r2SCAN+rVV10 with independent particles and r2SCAN+rVV10's gap, at long wavelengths gives rhombohedral KScTe<sub>2</sub> (space group R-3m, No. 166) (gap: own, wavelength: 589, thickness: 500) a zero-frequency IPA refractive index n(0) of 2.80 and a long-wavelength birefringence in the independent-particle approximation of 0.323. r²SCAN gives Ba3Pd2O7 (space group I4/mmm) a bulk modulus B of 117 GPa.